Calculated properties

CrGa12Al6 (space group P-1) / DFT-r2SCAN / unit cell volume 340.3 Å³ / number of atoms in the cell 19
Ba8PdO2 (space group C2/m) / r2SCAN+rVV10 / unit cell volume (22 atoms) 1086 Å³ / volume per atom 49.37 Å³
Ca6Sn2O (space group Fm-3m) / SG4 / unit cell volume 934.3 Å³ / number of atoms in the cell 36
H3B7O9 (space group C2) / DFT-PBE / unit cell volume 1036 Å³ / number of formula units Z 2
CaCr2S4 (space group Fd-3m) / PET-OMat-S (machine-learned potential) / unit cell volume 1175 Å³ / number of atoms in the cell 56 / volume per atom 20.98 Å³
Bi3O4F2 (space group P42/mnm) / r2SCAN+rVV10 / unit cell volume (Z = 2) 305.5 Å³ / volume per atom 16.97 Å³
cubic PbTiO3 (space group Pm-3m) / r2SCAN+rVV10 / unit cell volume 60.69 Å³ / number of atoms in the cell 5
HfZr3Pt4Pd8 (space group I4/mmm) / DFT-PBEsol / unit cell volume 501.6 Å³ / number of formula units Z 2
SrMn3S4 (space group P2/c) / DFT-r2SCAN / unit cell volume 381.3 Å³ / number of atoms in the cell 16
Sr3Nb4O12 (space group Im-3m) / DFT-r2SCAN / unit cell volume 511.9 Å³ / number of atoms in the cell 38
YBiO4 (space group I41/a) / DFT-r2SCAN / unit cell volume (24 atoms) 317.3 Å³ / volume per atom 13.22 Å³
IrRh2Ga3 (space group P4/mmm) / DFT-HSE06 / unit cell volume 81.53 Å³ / number of formula units Z 1
Sr2PbPuO6 (space group P21/c) / r2SCAN+U / unit cell volume (Z = 2) 320.8 Å³
WRu (space group R-3m) / PET-OMat-S (machine-learned potential) / unit cell volume (hexagonal axes, 6 atoms) 90.47 Å³
K2PuCl6 (space group C2/m) / DFT-PBEsol / unit cell volume (Z = 2) 540.2 Å³
PdAgZn2 (space group Fm-3m) / DFT-PBEsol / unit cell volume 230.1 Å³ / number of atoms in the cell 16
Pd2NiTe4 (space group C2/m) / DFT-PBEsol / unit cell volume (Z = 2) 300.5 Å³
BaCa3Ti4O12 (space group Pm) / r2SCAN+rVV10 / unit cell volume (20 atoms) 231.4 Å³
CaZnO2 (space group Cmcm) / DFT-r2SCAN / unit cell volume (16 atoms) 197.5 Å³
BeZnTe2 (space group Cm) / PET-OMat-S (machine-learned potential) / unit cell volume 208.7 Å³ / number of atoms in the cell 8
Mo4Rh3Pt (space group Cmm2) / r2SCAN+SOC / unit cell volume (16 atoms) 234.0 Å³
W2TaS2Se2Te2 (space group P3m1) / r2SCAN+D3(BJ) / unit cell volume (Z = 1) 196.7 Å³
Y2WO6 (space group C2/m) / DFT-PBEsol / unit cell volume 465.6 Å³ / number of atoms in the cell 36 / volume per atom 12.93 Å³
B2 NiBe / SevenNet-0 (machine-learned potential) / unit cell volume 17.67 Å³ / number of atoms in the cell 2